Simulation summary

hexagonal lanthanum(III) oxide, (V_O–Y_La) defect complex by PBE0 -> metastable charge-state transition level (0/-1) referenced to the VBM 5.49 eV, metastable charge-state transition level (-1/-2) referenced to the VBM 5.50 eV
cubic Ca6HfSe2S6 (No. 225) by HSE06 -> lowest Γ-point phonon frequency excluding acoustic modes (imaginary reported as negative) 84.48 cm^-1